First-principles data

| formula | space group | method | result |
|---|---|---|---|
| K7P3 | R-3m | r²SCAN+rVV10 | volume of the conventional unit cell (hexagonal axes) 1907 Å³; number of formula units Z 6; volume per atom 31.79 Å³ |
| HfVSiGe | No. 25 | PBEsol | volume of the conventional unit cell 126.4 Å³; number of atoms in the cell 8 |
| Re₄Al₃ | No. 139 | r2SCAN | volume of the conventional unit cell (Z = 2) 198.5 Å³ |
| CaB₂SnO₆ | No. 148 | HISS | volume of the conventional unit cell (hexagonal axes, 30 atoms) 326.5 Å³; volume per atom 10.88 Å³ |
| Mg3Hf4Co4Cu3Sb7 | R3 | r2SCAN | volume of the conventional unit cell (hexagonal axes, 63 atoms) 1183 Å³ |
| NaSnAs | No. 186 | rev-vdW-DF2 | volume of the conventional unit cell 165.2 Å³; number of formula units Z 2; volume per atom 27.53 Å³ |
| MgZrTa₂O₈ | No. 15 | r2SCAN | volume of the conventional unit cell 552.0 Å³; number of atoms in the cell 48; volume per atom 11.50 Å³ |
| elemental tin (Sn) | No. 138 | r2SCAN | volume of the conventional unit cell (12 atoms) 435.5 Å³ |
| HfSi₂O₆ | No. 5 | PET-MAD-S 1.6 (machine-learned potential) | volume of the conventional unit cell (18 atoms) 272.6 Å³ |
| Ti₃Cu₂ | No. 139 | BLYP | volume of the conventional unit cell 155.8 Å³; number of atoms in the cell 10 |
| Ti₂CrRh | No. 123 | LDA | volume of the conventional unit cell (4 atoms) 53.59 Å³ |
| OsGe2 | C2/m | r2SCAN | volume of the conventional unit cell (Z = 4) 188.4 Å³ |
| PaVO5 | C2/c | r2SCAN | volume of the conventional unit cell 477.4 Å³; number of atoms in the cell 28 |
| Ga₄BN₄As | No. 160 | rev-vdW-DF2 | volume of the conventional unit cell (hexagonal axes, 30 atoms) 382.9 Å³ |
| Ba₃SiO | No. 221 | PBEsol | volume of the conventional unit cell 149.6 Å³; number of atoms in the cell 5 |
| MgZrGa₂ | No. 123 | SOGGA | volume of the conventional unit cell (4 atoms) 69.44 Å³ |